Simulation summary

formula, symmetry, theory, net spin moment [Bohr magnetons per atom]
hexagonal CoS8Ta4, P63/mmc, r2SCAN meta-GGA, 0.0
orthorhombic B6Ta5, Cmmm, r2SCAN meta-GGA, 0.0
orthorhombic CrHfN3Nb, Imm2, BEEF-vdW, 0.4
Sc3RhZn2, P-3m1, r2SCAN meta-GGA, 0.0